Computed values

With r2SCAN with spin–orbit coupling, we obtain for holes in LaAuSb2 in P4/nmm (remark: The undoped crystal's own electrons and holes change the coefficient by 10 μV/K or more up to 10²¹ per cm³ at 300 K, up to 10²¹ at 600 K and up to 10²¹ at 900 K, and the second set's often at heavier doping and lower temperature too. Those values, of which some even have their sign reversed, hang on the overlap, and on giving electrons and holes the same relaxation time. r2SCAN can close a real gap. HSE06 gives these bands no gap) a thermoelectric power (TEP) at 300 K with doping of 1e+21 per cubic centimetre of -26 μV K⁻¹.

With r2SCAN with spin–orbit coupling, we obtain for electrons in CuBS2 in I-42d a thermoelectric power (TEP) at 300 K with doping of 1e+18 per cubic centimetre of -396 μV K⁻¹, a thermoelectric power (TEP) at 300 K with doping of 1e+19 per cubic centimetre of -206 μV K⁻¹, a thermoelectric power (TEP) at 300 K with doping of 1e+20 per cubic centimetre of -70 μV K⁻¹ and a thermoelectric power (TEP) at 300 K with doping of 1e+21 per cubic centimetre of -42 μV K⁻¹.

Calculations on electrons in InAsS3 in Cmc21 with r2SCAN with spin–orbit coupling (remark: The undoped crystal's own electrons and holes change the coefficient by 10 μV/K or more up to 10¹⁸ per cm³ at 900 K, and the second set's often at heavier doping and lower temperature too. Those values hang on the gap, and on giving electrons and holes the same relaxation time. r2SCAN usually makes a gap too narrow. HSE06 gives these bands a gap of 1.48 eV) yield a thermoelectric power (TEP) at 300 K with doping of 1e+18 per cubic centimetre of -452 μV K⁻¹, a thermoelectric power (TEP) at 300 K with doping of 1e+19 per cubic centimetre of -259 μV K⁻¹, a thermoelectric power (TEP) at 300 K with doping of 1e+20 per cubic centimetre of -102 μV K⁻¹ and a thermoelectric power (TEP) at 300 K with doping of 1e+21 per cubic centimetre of -35 μV K⁻¹.

Calculations on electrons in K$_{4}$P$_{3}$ in Cmcm with r2SCAN with spin–orbit coupling (remark: The undoped crystal's own electrons and holes change the coefficient by 10 μV/K or more up to 10²⁰ per cm³ at 300 K, up to 10²¹ at 600 K and up to 10²¹ at 900 K, and the second set's often at heavier doping and lower temperature too. Those values, of which some even have their sign reversed, hang on the overlap, and on giving electrons and holes the same relaxation time. r2SCAN can close a real gap. HSE06 gives these bands no gap) yield a thermoelectric power (TEP) at 300 K with doping of 1e+21 per cubic centimetre of 2 μV K⁻¹.

Calculations on electrons in Ta$_{2}$Ru$_{3}$Sn$_{2}$ in R3m with HSE06 with spin–orbit coupling yield a thermoelectric power (TEP) at 300 K with doping of 1e+18 per cubic centimetre of -452 μV K⁻¹, a thermoelectric power (TEP) at 300 K with doping of 1e+19 per cubic centimetre of -259 μV K⁻¹, a thermoelectric power (TEP) at 300 K with doping of 1e+20 per cubic centimetre of -97 μV K⁻¹ and a thermoelectric power (TEP) at 300 K with doping of 1e+21 per cubic centimetre of -28 μV K⁻¹.

Calculations on electrons in ytterbium hexaboride in Pm$\bar{3}$m with r2SCAN with spin–orbit coupling (remark: The undoped crystal's own electrons and holes change the coefficient by 10 μV/K or more up to 10²¹ per cm³ at 300 K, up to 10²¹ at 600 K and up to 10²¹ at 900 K, and the second set's often at heavier doping and lower temperature too. Those values hang on the gap, and on giving electrons and holes the same relaxation time. r2SCAN usually makes a gap too narrow) yield a thermoelectric power (TEP) at 300 K with doping of 1e+18 per cubic centimetre of -121 μV K⁻¹, a thermoelectric power (TEP) at 300 K with doping of 1e+19 per cubic centimetre of -120 μV K⁻¹, a thermoelectric power (TEP) at 300 K with doping of 1e+20 per cubic centimetre of -118 μV K⁻¹ and a thermoelectric power (TEP) at 300 K with doping of 1e+21 per cubic centimetre of -90 μV K⁻¹.

With r2SCAN with spin–orbit coupling, we obtain for electrons in AsPO$_{5}$ in C2/c a thermoelectric power (TEP) at 300 K with doping of 1e+18 per cubic centimetre of -464 μV K⁻¹, a thermoelectric power (TEP) at 300 K with doping of 1e+19 per cubic centimetre of -269 μV K⁻¹, a thermoelectric power (TEP) at 300 K with doping of 1e+20 per cubic centimetre of -105 μV K⁻¹ and a thermoelectric power (TEP) at 300 K with doping of 1e+21 per cubic centimetre of -30 μV K⁻¹.

With r2SCAN with spin–orbit coupling, we obtain for holes in iodine oxide trifluoride in P2$_{1}$2$_{1}$2$_{1}$ a thermoelectric power (TEP) at 300 K with doping of 1e+18 per cubic centimetre of 580 μV K⁻¹, a thermoelectric power (TEP) at 300 K with doping of 1e+19 per cubic centimetre of 382 μV K⁻¹, a thermoelectric power (TEP) at 300 K with doping of 1e+20 per cubic centimetre of 194 μV K⁻¹ and a thermoelectric power (TEP) at 300 K with doping of 1e+21 per cubic centimetre of 64 μV K⁻¹.